Calculated properties

6H-Ba3HoRu2O9 / r2SCAN shifted to the HSE06 gap / ordinary index no at 589 nm (E ⊥ c) 2.03 / index of refraction for c-polarized light (589 nm) 2.83
PbIn2CrF8 (space group P-1, No. 2) / r2SCAN+U shifted to the HSE06 gap / refractive index at 589 nm for light polarized at 37° to a 1.71 / 589 nm refractive index along an indicatrix axis inclined at 39° to b 1.73 / index of refraction for c-polarized light (589 nm) 1.91
MnPaTeS2 (space group P21/m) / r2SCAN shifted to the HSE06 gap / refractive index for 589 nm light polarised parallel to the b-axis 3.40 / principal index of refraction at λ = 589 nm with vibration direction 32° from c 3.42 / refractive index at 589 nm for light polarized at 11° to a 3.82
Cs3OCl (space group Pnma, No. 62) / r2SCAN+rVV10 shifted to the HSE06 gap / real part of the refractive index for E ∥ a at 589 nm 1.85 / refractive index for 589 nm light polarised parallel to the b-axis 1.85 / index of refraction for c-polarized light (589 nm) 1.88
C12H7CuN6O2 (space group P2_1, No. 4) / r2SCAN+rVV10 shifted to the HSE06 gap / refractive index at 589 nm for light polarized at 50° to a 2.00 / refractive index for 589 nm light polarised parallel to the b-axis 2.28 / principal index of refraction at λ = 589 nm with vibration direction 36° from c 2.37
RbLi2AsS4 (space group I-42m) / r2SCAN shifted to the HSE06 gap / ordinary index no at 589 nm (E ⊥ c) 2.13 / index of refraction for c-polarized light (589 nm) 2.11
Al4As2O9 (space group Pbam, No. 55) / r2SCAN shifted to the HSE06 gap / real part of the refractive index for E ∥ a at 589 nm 1.82 / refractive index for 589 nm light polarised parallel to the b-axis 1.85 / index of refraction for c-polarized light (589 nm) 1.85
Co4InO8 (space group Cm, No. 8) / r2SCAN+U shifted to the HSE06 gap / refractive index at 589 nm for light polarized at 4° to a 2.68 / refractive index for 589 nm light polarised parallel to the b-axis 2.68 / refractive index n for 589 nm light polarised almost normal to the a–b plane 2.93
RbBa2PaS5 (space group Immm, No. 71) / r2SCAN+rVV10 shifted to the HSE06 gap / real part of the refractive index for E ∥ a at 589 nm 2.35 / refractive index for 589 nm light polarised parallel to the b-axis 2.29 / index of refraction for c-polarized light (589 nm) 2.40
Ba7Br2Cl12 (space group P-6, No. 174) / r2SCAN+rVV10 shifted to the HSE06 gap / ordinary index no at 589 nm (E ⊥ c) 1.81 / index of refraction for c-polarized light (589 nm) 1.80
C24H22Cl6N6O4Zn (space group C2, No. 5) / r2SCAN+rVV10 shifted to the HSE06 gap / refractive index at 589 nm for light polarized at 49° to a 1.66 / refractive index for 589 nm light polarised parallel to the b-axis 1.73 / principal index of refraction at λ = 589 nm with vibration direction 34° from c 1.86
RbBiO2 (space group C2/c, No. 15) / r2SCAN shifted to the HSE06 gap / refractive index for 589 nm light polarised parallel to the b-axis 1.96 / 589 nm index of refraction with vibration direction approximately normal to (100) 2.01 / principal index of refraction at λ = 589 nm with vibration direction 4° from c 2.15
SnO(SO4) (space group C2/c, No. 15) / r2SCAN shifted to the HSE06 gap / 589 nm index of refraction with vibration direction approximately normal to (100) 1.68 / refractive index for 589 nm light polarised parallel to the b-axis 1.71 / principal index of refraction at λ = 589 nm with vibration direction 4° from c 1.74
Na2MgH4 (space group I4_1/acd, No. 142) / r2SCAN shifted to the HSE06 gap / ordinary index no at 589 nm (E ⊥ c) 1.78 / index of refraction for c-polarized light (589 nm) 1.77
LaBiOTe2 (space group P4/nmm, No. 129) / r2SCAN+rVV10 shifted to the HSE06 gap / ordinary index no at 589 nm (E ⊥ c) 2.24 / index of refraction for c-polarized light (589 nm) 3.65
CsMnSe2 (space group C2/c, No. 15) / r2SCAN+rVV10 shifted to the HSE06 gap / RI (589 nm, ⊥ bc plane) 1.97 / principal refractive index at 589 nm approximately along b* 2.71 / principal index of refraction at λ = 589 nm with vibration direction 6° from c 2.94